Simulation summary

- MgCdSn₂P₄ in I-4: r2SCAN+rVV10 volume of the unit cell 400.0 Å³, number of formula units Z 2
- SrSnTeO6 in P312: PBE0-1/3 volume of the unit cell 129.8 Å³, number of formula units Z 1
- AgB in I4/mmm: SevenNet-l3i5 (machine-learned potential) volume of the unit cell (Z = 4) 117.9 Å³
- Zr₃GeO₈ in I-42m: MACE-MPA-0+D3(BJ) (machine-learned potential) volume of the unit cell (24 atoms) 269.4 Å³